With HSE06, we obtain for Cs4ZnCdSb2H2 in Pm a unit cell volume of 380.9 Å³, a number of formula units Z of 1 and a volume per atom of 38.09 Å³. With PBEsol, we obtain for Ba4Ga3Si (barium gallium silicide) in Pmm2 a conventional cell volume of 261.2 Å³ and a number of atoms in the cell of 8.